First-principles data

Formula  Symmetry  Case  Theory  Remark  Result
SrY2O4  Pnma  interstitial Y  HSE06  -  zero-phonon line for hole capture in charge state +2 4.54 eV; relaxation energy E_rel (hole capture, initial charge +2) 0.91 eV; free-to-bound emission peak (radiative hole capture, initial q = +2) 3.63 eV; full width at half maximum of the emission band at 300 K for hole capture at charge +2 0.60 eV
beta-PbO  Pbcm  N on O's site  r2SCAN+rVV10 with HSE06 band edges  -  zero-phonon line (ZPL) for electron capture at q = 0 1.83 eV; reorganization energy for electron capture by the q = 0 defect 0.43 eV; ⟨ħω⟩ (e⁻ capture, initial q = 0) 35 meV; PL peak position for radiative electron capture by the 0 charge state 1.40 eV
Sc6TeO12  R-3  Sc vacancy  r2SCAN with HSE06 band edges  further charges may be stable  zero-phonon line (ZPL) for electron capture at q = -1 3.53 eV; classical energy barrier to non-radiative electron capture by the defect in charge state -1 0.00 eV
orthorhombic Ti2BaO5  Pnma, #62  Nb_Ti center, Wyckoff 4c, x = 0.27, y = 0.25, z = 0.9  r2SCAN with HSE06 band edges  -  zero-phonon line for hole capture in charge state 0 3.85 eV; relaxation energy E_rel (hole capture, initial charge 0) 0.79 eV; mean phonon energy Eph for capture of a hole by the 0 charge state 83 meV; lower bound to the Huang-Rhys S factor for hole capture at a centre in charge state 0 9.5; classical barrier for nonradiative hole capture in charge state 0 2.94 eV; free-to-bound emission peak (radiative hole capture, initial q = 0) 3.05 eV
karrooite (Ti2MgO5)  -  Al_Ti center  r2SCAN with HSE06 band edges  -  zero-phonon line (ZPL) for electron capture at q = 0 3.51 eV
orthorhombic Li3P7  P212121, #19  As_P center, Wyckoff site 4a, x = 0.03, y = 0.93, z = 0.23  r2SCAN with HSE06 band edges  further charges may be stable  zero-phonon line for hole capture in charge state -2 2.16 eV; relaxation energy E_rel (hole capture, initial charge -2) 0.48 eV; mean phonon energy Eph for capture of a hole by the -2 charge state 30 meV; lower bound to the Huang-Rhys S factor for hole capture at a centre in charge state -2 16.1; classical barrier for nonradiative hole capture in charge state -2 1.47 eV; free-to-bound emission peak (radiative hole capture, initial q = -2) 1.68 eV
Al7BN8  Cm  interstitial Mg  DD-RSH-CAM  -  zero-phonon line for hole capture in charge state +1 3.61 eV; mean phonon energy Eph for capture of a hole by the +1 charge state 90 meV; full width at half maximum of the emission band at 300 K for hole capture at charge +1 0.82 eV
3C-SiC  F-43m  Re on Si's site  DD-RSH-CAM  -  zero-phonon line (ZPL) for electron capture at q = +2 2.18 eV; reorganization energy for electron capture by the q = +2 defect 0.35 eV; ⟨ħω⟩ (e⁻ capture, initial q = +2) 98 meV; Huang–Rhys factor (lower bound) for electron capture in the +2 charge state 3.5; classical energy barrier to non-radiative electron capture by the defect in charge state +2 2.40 eV; PL peak position for radiative electron capture by the +2 charge state 1.83 eV
orthorhombic ordered W0.5Mo0.5S2  Cmm2, #35  V_Mo center  r2SCAN+rVV10 with HSE06 band edges  further charges may be stable  zero-phonon line for hole capture in charge state -2 0.89 eV; relaxation energy E_rel (hole capture, initial charge -2) 0.05 eV; free-to-bound emission peak (radiative hole capture, initial q = -2) 0.84 eV; full width at half maximum of the emission band at 300 K for hole capture at charge -2 0.12 eV
2H-MoS2  -  F_S center  r2SCAN+rVV10 with HSE06 band edges  The perfect crystal gains by a distortion that a defect or a carrier set off in another calculation, so it is probably unstable at 0 K, and these numbers are for the undistorted form  zero-phonon line (ZPL) for electron capture at q = +1 0.73 eV; reorganization energy for electron capture by the q = +1 defect 0.30 eV; ⟨ħω⟩ (e⁻ capture, initial q = +1) 27 meV; Huang–Rhys factor (lower bound) for electron capture in the +1 charge state 11.0; classical energy barrier to non-radiative electron capture by the defect in charge state +1 0.16 eV; PL peak position for radiative electron capture by the +1 charge state 0.43 eV
orthorhombic Lu2BaO4  Pnma, #62  Ce_Lu center, Wyckoff 4c, x = 0.07, y = 0.25, z = 0.39  r2SCAN with HSE06 band edges  further charges may be stable  zero-phonon line for hole capture in charge state 0 3.15 eV; relaxation energy E_rel (hole capture, initial charge 0) 0.95 eV; mean phonon energy Eph for capture of a hole by the 0 charge state 61 meV; lower bound to the Huang-Rhys S factor for hole capture at a centre in charge state 0 15.7; classical barrier for nonradiative hole capture in charge state 0 1.27 eV; free-to-bound emission peak (radiative hole capture, initial q = 0) 2.20 eV
GaVO4  Cmcm  V vacancy  r2SCAN with HSE06 band edges  further charges may be stable  zero-phonon line for hole capture in charge state -1 2.55 eV; relaxation energy E_rel (hole capture, initial charge -1) 1.25 eV; mean phonon energy Eph for capture of a hole by the -1 charge state 53 meV; lower bound to the Huang-Rhys S factor for hole capture at a centre in charge state -1 23.6; classical barrier for nonradiative hole capture in charge state -1 0.34 eV; free-to-bound emission peak (radiative hole capture, initial q = -1) 1.30 eV
tetragonal Mo3Y2O12  P-421m, #113  Co_Mo center, Wyckoff 4e, x = 0.21, y = 0.71, z = 0.64  r2SCAN with HSE06 band edges  -  zero-phonon line (ZPL) for electron capture at q = 0 2.86 eV; reorganization energy for electron capture by the q = 0 defect 1.14 eV; ⟨ħω⟩ (e⁻ capture, initial q = 0) 70 meV; Huang–Rhys factor (lower bound) for electron capture in the 0 charge state 16.3; classical energy barrier to non-radiative electron capture by the defect in charge state 0 0.64 eV; PL peak position for radiative electron capture by the 0 charge state 1.72 eV
tetragonal Al3AgAs2Se2  P-4m2, #115  As_Al center, Wyckoff position 1d (0, 0, 0.5)  r2SCAN with HSE06 band edges  further charges may be stable  zero-phonon line (ZPL) for electron capture at q = +1 1.16 eV; reorganization energy for electron capture by the q = +1 defect 0.19 eV; ⟨ħω⟩ (e⁻ capture, initial q = +1) 34 meV; Huang–Rhys factor (lower bound) for electron capture in the +1 charge state 5.8; classical energy barrier to non-radiative electron capture by the defect in charge state +1 1.21 eV; PL peak position for radiative electron capture by the +1 charge state 0.97 eV
Ge3O4  P42/mbc  F on O's site, site 8g at 0.33 0.83 0.25  r2SCAN with HSE06 band edges  -  zero-phonon line for hole capture in charge state -1 1.63 eV; relaxation energy E_rel (hole capture, initial charge -1) 1.22 eV; mean phonon energy Eph for capture of a hole by the -1 charge state 40 meV; classical barrier for nonradiative hole capture in charge state -1 0.03 eV
yttrium gallium garnet (Ga5Y3O12)  -  Ga_Y center  r2SCAN with HSE06 band edges  further charges may be stable  zero-phonon line (ZPL) for electron capture at q = +1 4.18 eV; reorganization energy for electron capture by the q = +1 defect 1.13 eV; ⟨ħω⟩ (e⁻ capture, initial q = +1) 54 meV; Huang–Rhys factor (lower bound) for electron capture in the +1 charge state 21.0; classical energy barrier to non-radiative electron capture by the defect in charge state +1 2.05 eV; PL peak position for radiative electron capture by the +1 charge state 3.05 eV